First-principles data

Formula  Space group  Case  Theory  Remark  Result
PtGa2/ZnO(000-1) Schottky junction  -  -  DFT-r2SCAN  -  interface energy 0.98 J/m²
TiAu4Zn5  P4/mmm  -  DFT-r2SCAN  -  width of hyperbolic range 0.00 eV; mean interband ε2 from 800 to 2500 nm 46
Pd2Ta3  I4/mmm  -  DFT-r2SCAN  -  absorption of a small sphere in water (400 to 700 nm) 11 μm²/μm³; absorption of a small sphere in water (700 to 1350 nm) 4.9 μm²/μm³
CaBaGeO4  P21/m  -  DFT-r2SCAN  -  strongest infrared line 706 cm-1; strongest infrared line's intensity 564 km/mol; total infrared intensity 3812 km/mol; highest polar longitudinal frequency 832 cm-1
Ir4Fe3  I4/mmm  -  DFT-r2SCAN  -  elastic constant (C11) 449 GPa; elastic constant (C12) 133 GPa; elastic constant (C13) 213 GPa; elastic constant (C33) 294 GPa; elastic constant (C44) 149 GPa; elastic constant (C66) 109 GPa
CdBaK2Br6  R3  -  DFT-HSE06  -  calculated least direct gap 4.86 eV; calculated band gap with spin-orbit coupling 4.67 eV; calculated least direct gap with spin-orbit coupling 4.72 eV
V4W4Cr  I4/mmm  -  DFT-r2SCAN  -  states at Fermi level with spin-orbit coupling 0.79 per eV per atom; cohesive energy with spin-orbit coupling 5.84 eV/atom
SnCu2BaSeS3  P1  -  r2SCAN and r2SCAN+rVV10  signs depend on the cell's orientation  electrons' part of the Pockels coefficient (r22) 5.75 pm/V; electrons' part of the Pockels coefficient (r43) -5.97 pm/V; electrons' part of the Pockels coefficient (r32) -4.29 pm/V; electrons' part of the Pockels coefficient (r11) -3.40 pm/V; electrons' part of the Pockels coefficient (r21) 4.27 pm/V; electrons' part of the Pockels coefficient (r62) 2.98 pm/V
NiV2P3  C2/m  -  DFT-r2SCAN  -  largest spin moment within a sphere 0.87 μB
IrTa3Hf2  P63/mmc  -  DFT-r2SCAN  -  reflectance (450 nm) 53 %; reflectance (550 nm) 61 %; reflectance (633 nm) 61 %; reflectance (650 nm) 62 %
CdHg4Te5  I-4  -  DFT-PBEsol  -  lowest optical phonon at the zone centre (negative if imaginary) 25.37 cm⁻¹
Cr2SnO4  R-3m  -  r2SCAN+U  -  shear modulus 24 GPa; Young's modulus 57 GPa
SnCo2LaN  Cmcm  -  DFT-r2SCAN  -  sizes of spin moments (with spin-orbit coupling, Co) 1.11 μB
Sr2CuAl7  P-4m2  -  DFT-r2SCAN  -  mean Bader basin volume (Sr) 19.3 Å³; mean Bader basin volume (Cu) 22.3 Å³; mean Bader basin volume (Al) 21.8 Å³
ScTe  P63/mmc  -  DFT-r2SCAN  metallic, and in good metals electrons carry most of the heat  electronic thermal conductivity by Wiedemann Franz at 300 K 9.0 W/(m K); bulk over shear modulus 2.00; longitudinal sound speed 4.50 km/s; transverse sound speed 2.46 km/s; mean sound speed 2.74 km/s; Debye temperature 278 K; minimum lattice thermal conductivity 0.61 W/(m K)
Sn3GeO5  P21  -  DFT-r2SCAN  -  highest polar longitudinal frequency 760 cm-1
half-Heusler titanium cobalt antimonide  -  -  DFT-r2SCAN  -  elastic constant (C11) 289 GPa; elastic constant (C12) 87.0 GPa; elastic constant (C44) 75.5 GPa
HfCuNaSeS2  Cmcm  -  DFT-HSE06  -  calculated band gap 1.24 eV
Ta2Sr6O11  P1  -  r2SCAN shifted to the HSE06 gap  -  refractive index at 589 nm (at 49° from a) 1.91; refractive index at 589 nm (at 19° from b) 1.92; refractive index at 589 nm (nearly perpendicular to the ab plane) 1.93
TaOBr2Cl  C2/m  -  r2SCAN+rVV10  -  distance to the next valence band 0.08 eV
Ru4Zr3Sb  R-3m  -  DFT-r2SCAN  -  density 9.71 g/cm³
Be2MgAs2  P-3m1  mobile electrons  r2SCAN+SOC  The undoped crystal's own electrons and holes change the coefficient by 10 μV/K or more up to 10¹⁸ per cm³ at 900 K, and the second set's often at heavier doping and lower temperature too. Those values hang on the gap, and on giving electrons and holes the same relaxation time. r2SCAN usually makes a gap too narrow. HSE06 gives these bands a gap of 0.84 eV  highest power factor over relaxation time (with a coefficient of at least 100 microvolt per K, 600 K) 14 ×10¹⁰ W/(m K² s); highest power factor over relaxation time (with a coefficient of at least 100 microvolt per K, 900 K) 27 ×10¹⁰ W/(m K² s)
LiAl2PS2  I-4m2  -  DFT-r2SCAN  -  volume 19.9 Å³ per atom
Rb2PtF8  C2/m  -  DFT-r2SCAN  -  electron density of states mass 29 m_e; effective density of conduction states at 300 K 3.8e+21 per cm³; distance to the next conduction band of its spin 2.12 eV; hole density of states mass 23 m_e; effective density of valence states at 300 K 2.7e+21 per cm³; distance to the next valence band of its spin 0.00 eV